First-principles data

Within r²SCAN+rVV10, NaAgPuCl6 (P-31c) is found to have a hole mass (in the ab plane) of 7.1 m_e and a hole mass (along c) of 3.6 m_e.

A Sn substitutional on In in Sr₃In₂P₄ (Pnnm, orthorhombic) (in the growth environment that most promotes this defect) was studied in r²SCAN+rVV10 with HSE06 band edges (remark: further charges may be stable), where its formation energy with Fermi level at valence band top (charge +1) equals -0.40 eV and its formation energy with Fermi level at valence band top (charge -1) equals 2.40 eV.

MnCo₂B₄ (Immm, orthorhombic) was studied in PET-OMat-S (machine-learned potential), where its volume equals 8 Å³/atom.

The (100) surface of Zr₃Cu₄Al₂ (C2/m, monoclinic) (film thickness 8.7 Å) was studied in DFT (PBEsol), where its surface energy equals 1.8 J/m2.

ScTi₄Co₅ (P4/mmm, tetragonal) was studied in r2SCAN meta-GGA, where its permittivity at 633 nm (ε1) equals 15 and its permittivity at 633 nm (ε2) equals 20.

Within r2SCAN meta-GGA, Ba3InAlSn2 (Imm2) (remark: metallic, and in good metals electrons carry most of the heat) is found to have a bulk over shear modulus of 1.55, a longitudinal sound speed of 3.47 km/s, a transverse sound speed of 2.04 km/s, a mean sound speed of 2.26 km/s, a Debye temperature of 202 K and a minimum lattice thermal conductivity of 0.38 W/(m K).

Within DD-RSH-CAM, LuBiV₂O₈ (I-4, tetragonal) is found to have a calculated band gap of 4.3 eV.

a LaZn(111)/Cu(111) stack was studied in r²SCAN+rVV10, where its work of separation equals 2.51 J/m², its shortest distance across equals 2.39 Å and its contact potential equals -1.70 eV.

Within r²SCAN+rVV10, ZnSnAs₂ (R3m, rhombohedral) is found to have a mean on site force constant (Zn) of 103 N/m, a mean on site force constant (Sn) of 162 N/m and a mean on site force constant (As) of 148 N/m.

Within r²SCAN+U+rVV10, NaLi₂TiBr₆ (P1, triclinic) is found to have a hole mass (at 7° from [110]) of 3.2 m_e, a hole mass (at 23° from [1−11]) of 4.5 m_e and a hole mass (at 18° from [011]) of 14 m_e.

CsCP (R3m) was studied in TM, where its volume equals 40 Å³/atom.

Zr10MnBi5 (I422) was studied in r2SCAN meta-GGA, where its mean Bader basin volume (Zr) equals 18.9 Å³, its mean Bader basin volume (Mn) equals 20.5 Å³ and its mean Bader basin volume (Bi) equals 31.4 Å³.

Within r2SCAN meta-GGA, Ba2Pt2Sn (Immm) is found to have an interband ε2 (3 eV) of 8.0 and an interband ε2 (5 eV) of 7.2.

amorphous aluminum silicon boron magnesium oxynitride (Si/(Al+Si+B+Mg) = 0.26, B/(Al+Si+B+Mg) = 0.18, Mg/(Al+Si+B+Mg) = 0.12, N/(N+O) = 0.08) was studied in r²SCAN+rVV10 (remark: a learned potential made the glass), where its electronic dielectric constant equals 2.63 and its static dielectric constant equals 6.79.

Within r2SCAN meta-GGA, Ti2VAl3 (Cmmm) is found to have a net magnetic moment of 0.0 μB/atom.

Within r2SCAN meta-GGA, HfZr₃Co₈ (R3m, rhombohedral) is found to have a resistivity times mean free path along worst axis of 18.3 ×10⁻¹⁶ Ω m² and a spin polarisation of current of 47 %.

Within r2SCAN meta-GGA, Pd₃GaSb (P2₁/m, monoclinic) is found to have an absorption of a small sphere in water (400 to 700 nm) of 19 μm²/μm³ and an absorption of a small sphere in water (700 to 1350 nm) of 4.6 μm²/μm³.

Within r²SCAN+rVV10, Ba₂AsTe₄ (P2₁/m, monoclinic) is found to have a nearest neighbours (As–Te) of 2.59 Å, a nearest neighbours (Ba–As) of 3.43 Å and a nearest neighbours (Ba–Te) of 3.47 Å.

Within HSE06 hybrid DFT, ZnAl₂ZrN₄ (Pm, monoclinic) is found to have a mean distance from the Zr site to its 4 nearest neighbours of 2.046 Å.

The (100) surface of GdLuO₃ (Pnma, orthorhombic) (2 O termination above GdO, from the bulk band edges) was studied in r2SCAN meta-GGA, where its surface ionization energy equals 5.6 eV.

A Ge vacancy defect in Ba₂GeP₂ (P2₁/c, monoclinic) was studied in r²SCAN+rVV10 with HSE06 band edges, where its zero phonon line (electron capture at charge +2) equals 0.47 eV and its relaxation energy (electron capture at charge +2) equals 0.32 eV.

Within an independent-particle absorption spectrum (r²SCAN, shifted to HSE06's gap), Cs4Sb2IBrCl10 (Cmmm) (gap: HSE06, wavelength: 1550, thickness: 500) is found to have a calculated height of the onset of absorption above the band gap of 0.31 eV and a birefringence at 1550 nm of 2.769.

Within r2SCAN meta-GGA, Na3MnH8 (I-42m) is found to have a gap slope with pressure of 38.7 meV/GPa, a calculated gap slope with log volume of -1.50 eV, a calculated least direct gap slope with log volume of -2.13 eV and a hydrostatic bulk modulus of 38.8 GPa.

Within r²SCAN+rVV10 with HSE06 band edges, a F substitutional on I in PtI₃ (C2/c, monoclinic) (8f (0.13, 0.43, 0.14), at equilibrium with the competing phases the host would decompose into) is found to have a formation energy with Fermi level in mid gap of 0.31 eV.